r2SCAN run on Zr2VZn (space group P4/mmm) finished: Drude plasma frequency = 2.18 eV, Fermi-surface rms average of vF = 3.13 ×10⁵ m/s, ρλ = 34.5 ×10⁻¹⁶ Ω m², lowest free-carrier plasma energy = 1.95 eV, largest principal plasma frequency = 2.29 eV, electrical resistivity times electron mean free path (ρ·λ) for transport along the best axis = 31.8 ×10⁻¹⁶ Ω m²
r2SCAN run on MgZr2Ni (space group P4mm) finished: Drude plasma frequency = 4.05 eV, Fermi-surface rms average of vF = 4.21 ×10⁵ m/s, ρλ = 13.7 ×10⁻¹⁶ Ω m², lowest free-carrier plasma energy = 3.66 eV, largest principal plasma frequency = 4.24 eV, electrical resistivity times electron mean free path (ρ·λ) for transport along the best axis = 12.6 ×10⁻¹⁶ Ω m²
r2SCAN run on Ti5V8 (space group R-3m) finished: Drude plasma frequency = 2.50 eV, Fermi-surface rms average of vF = 1.70 ×10⁵ m/s, ρλ = 15.2 ×10⁻¹⁶ Ω m², lowest free-carrier plasma energy = 1.53 eV, largest principal plasma frequency = 2.87 eV, electrical resistivity times electron mean free path (ρ·λ) for transport along the best axis = 11.9 ×10⁻¹⁶ Ω m²
r2SCAN run on YPtAg (space group P-1) finished: Drude plasma frequency = 3.61 eV, Fermi-surface rms average of vF = 4.92 ×10⁵ m/s, ρλ = 20.1 ×10⁻¹⁶ Ω m², lowest free-carrier plasma energy = 3.29 eV, largest principal plasma frequency = 3.97 eV, electrical resistivity times electron mean free path (ρ·λ) for transport along the best axis = 17.4 ×10⁻¹⁶ Ω m²
r2SCAN run on CoRhPt2 (space group Cmmm) finished: Drude plasma frequency = 6.91 eV, Fermi-surface rms average of vF = 5.28 ×10⁵ m/s, ρλ = 5.94 ×10⁻¹⁶ Ω m², lowest free-carrier plasma energy = 6.40 eV, largest principal plasma frequency = 7.50 eV, electrical resistivity times electron mean free path (ρ·λ) for transport along the best axis = 5.17 ×10⁻¹⁶ Ω m²
r2SCAN run on NbW5Mo4 (space group P4/mmm) finished: Drude plasma frequency = 6.50 eV, Fermi-surface rms average of vF = 7.46 ×10⁵ m/s, ρλ = 9.50 ×10⁻¹⁶ Ω m², lowest free-carrier plasma energy = 6.06 eV, largest principal plasma frequency = 6.72 eV, electrical resistivity times electron mean free path (ρ·λ) for transport along the best axis = 8.96 ×10⁻¹⁶ Ω m²
r2SCAN+rVV10 run on Y3Se4 (space group I4/mmm) finished: Drude plasma frequency = 3.54 eV, Fermi-surface rms average of vF = 7.19 ×10⁵ m/s, ρλ = 28.5 ×10⁻¹⁶ Ω m², lowest free-carrier plasma energy = 2.96 eV, largest principal plasma frequency = 3.80 eV, electrical resistivity times electron mean free path (ρ·λ) for transport along the best axis = 25.7 ×10⁻¹⁶ Ω m²
r2SCAN run on Sr2MgCu4Sn3 (space group P-4m2) finished: Drude plasma frequency = 4.52 eV, Fermi-surface rms average of vF = 6.32 ×10⁵ m/s, ρλ = 16.7 ×10⁻¹⁶ Ω m², lowest free-carrier plasma energy = 4.20 eV, largest principal plasma frequency = 4.67 eV, electrical resistivity times electron mean free path (ρ·λ) for transport along the best axis = 15.7 ×10⁻¹⁶ Ω m²
r2SCAN run on Sc2WMoC3 (space group Cm) finished: Drude plasma frequency = 3.45 eV, Fermi-surface rms average of vF = 4.69 ×10⁵ m/s, ρλ = 20.6 ×10⁻¹⁶ Ω m², lowest free-carrier plasma energy = 2.45 eV, largest principal plasma frequency = 4.18 eV, electrical resistivity times electron mean free path (ρ·λ) for transport along the best axis = 14.6 ×10⁻¹⁶ Ω m²
r2SCAN run on YB (space group Pnma) finished: Drude plasma frequency = 1.00 eV, Fermi-surface rms average of vF = 1.79 ×10⁵ m/s, ρλ = 98.2 ×10⁻¹⁶ Ω m², lowest free-carrier plasma energy = 0.75 eV, largest principal plasma frequency = 1.35 eV, electrical resistivity times electron mean free path (ρ·λ) for transport along the best axis = 63.6 ×10⁻¹⁶ Ω m²
r2SCAN+rVV10 run on Ba2LaSe3 (space group P-3m1) finished: Drude plasma frequency = 2.73 eV, Fermi-surface rms average of vF = 5.55 ×10⁵ m/s, ρλ = 37.3 ×10⁻¹⁶ Ω m², lowest free-carrier plasma energy = 1.47 eV, largest principal plasma frequency = 3.17 eV, electrical resistivity times electron mean free path (ρ·λ) for transport along the best axis = 27.7 ×10⁻¹⁶ Ω m²
r2SCAN run on Ba2Pt8Ge (space group Amm2) finished: Drude plasma frequency = 2.99 eV, Fermi-surface rms average of vF = 3.78 ×10⁵ m/s, ρλ = 22.7 ×10⁻¹⁶ Ω m², lowest free-carrier plasma energy = 2.67 eV, largest principal plasma frequency = 3.47 eV, electrical resistivity times electron mean free path (ρ·λ) for transport along the best axis = 18.3 ×10⁻¹⁶ Ω m²
r2SCAN run on CoAuSn4 (space group P4/mmm) finished: Drude plasma frequency = 5.01 eV, Fermi-surface rms average of vF = 7.46 ×10⁵ m/s, ρλ = 16.4 ×10⁻¹⁶ Ω m², lowest free-carrier plasma energy = 4.97 eV, largest principal plasma frequency = 5.03 eV, electrical resistivity times electron mean free path (ρ·λ) for transport along the best axis = 16.0 ×10⁻¹⁶ Ω m²
r2SCAN run on Y5Ni2Al (space group I4/mcm) finished: Drude plasma frequency = 2.14 eV, Fermi-surface rms average of vF = 2.21 ×10⁵ m/s, ρλ = 26.2 ×10⁻¹⁶ Ω m², lowest free-carrier plasma energy = 2.12 eV, largest principal plasma frequency = 2.17 eV, electrical resistivity times electron mean free path (ρ·λ) for transport along the best axis = 25.1 ×10⁻¹⁶ Ω m²
r2SCAN run on BaAu2Al3 (space group Cmcm) finished: Drude plasma frequency = 2.99 eV, Fermi-surface rms average of vF = 6.11 ×10⁵ m/s, ρλ = 35.5 ×10⁻¹⁶ Ω m², lowest free-carrier plasma energy = 2.19 eV, largest principal plasma frequency = 3.43 eV, electrical resistivity times electron mean free path (ρ·λ) for transport along the best axis = 27.0 ×10⁻¹⁶ Ω m²
r2SCAN run on Nb3V8Pt (space group R3m) finished: Drude plasma frequency = 3.04 eV, Fermi-surface rms average of vF = 2.31 ×10⁵ m/s, ρλ = 14.6 ×10⁻¹⁶ Ω m², lowest free-carrier plasma energy = 2.81 eV, largest principal plasma frequency = 3.14 eV, electrical resistivity times electron mean free path (ρ·λ) for transport along the best axis = 13.7 ×10⁻¹⁶ Ω m²
r2SCAN run on Ba4Ag2O (space group I4/mmm) finished: Drude plasma frequency = 2.32 eV, Fermi-surface rms average of vF = 3.18 ×10⁵ m/s, ρλ = 30.9 ×10⁻¹⁶ Ω m², lowest free-carrier plasma energy = 1.74 eV, largest principal plasma frequency = 2.57 eV, electrical resistivity times electron mean free path (ρ·λ) for transport along the best axis = 25.8 ×10⁻¹⁶ Ω m²
r2SCAN run on RhGa2 (space group Cmcm) finished: Drude plasma frequency = 4.14 eV, Fermi-surface rms average of vF = 5.81 ×10⁵ m/s, ρλ = 18.7 ×10⁻¹⁶ Ω m², lowest free-carrier plasma energy = 2.73 eV, largest principal plasma frequency = 5.87 eV, electrical resistivity times electron mean free path (ρ·λ) for transport along the best axis = 10.2 ×10⁻¹⁶ Ω m²
r2SCAN+U run on La2NiFeO6 (space group C2/m) finished: Drude plasma frequency = 2.45 eV, Fermi-surface rms average of vF = 4.80 ×10⁵ m/s, ρλ = 41.4 ×10⁻¹⁶ Ω m², lowest free-carrier plasma energy = 2.30 eV, largest principal plasma frequency = 2.62 eV, electrical resistivity times electron mean free path (ρ·λ) for transport along the best axis = 37.8 ×10⁻¹⁶ Ω m²
r2SCAN run on TaMo3B2C2 (space group Amm2) finished: Drude plasma frequency = 3.98 eV, Fermi-surface rms average of vF = 5.05 ×10⁵ m/s, ρλ = 16.6 ×10⁻¹⁶ Ω m², lowest free-carrier plasma energy = 2.59 eV, largest principal plasma frequency = 4.55 eV, electrical resistivity times electron mean free path (ρ·λ) for transport along the best axis = 12.9 ×10⁻¹⁶ Ω m²
r2SCAN run on MgZrCuAu (space group F-43m) finished: Drude plasma frequency = 4.23 eV, Fermi-surface rms average of vF = 5.36 ×10⁵ m/s, ρλ = 15.7 ×10⁻¹⁶ Ω m²
r2SCAN run on Ru4Ga3Ge (space group Pmmm) finished: Drude plasma frequency = 6.68 eV, Fermi-surface rms average of vF = 5.34 ×10⁵ m/s, ρλ = 7.30 ×10⁻¹⁶ Ω m², lowest free-carrier plasma energy = 6.19 eV, largest principal plasma frequency = 6.95 eV, electrical resistivity times electron mean free path (ρ·λ) for transport along the best axis = 6.71 ×10⁻¹⁶ Ω m²
r2SCAN run on EuCu4Ga (space group Cmmm) finished: Drude plasma frequency = 4.93 eV, Fermi-surface rms average of vF = 5.04 ×10⁵ m/s, ρλ = 10.9 ×10⁻¹⁶ Ω m², lowest free-carrier plasma energy = 3.94 eV, largest principal plasma frequency = 5.75 eV, electrical resistivity times electron mean free path (ρ·λ) for transport along the best axis = 8.46 ×10⁻¹⁶ Ω m²
r2SCAN run on MoCr3Rh4 (space group I4/mmm) finished: Drude plasma frequency = 4.32 eV, Fermi-surface rms average of vF = 3.41 ×10⁵ m/s, ρλ = 10.2 ×10⁻¹⁶ Ω m², lowest free-carrier plasma energy = 3.64 eV, largest principal plasma frequency = 4.63 eV, electrical resistivity times electron mean free path (ρ·λ) for transport along the best axis = 8.81 ×10⁻¹⁶ Ω m²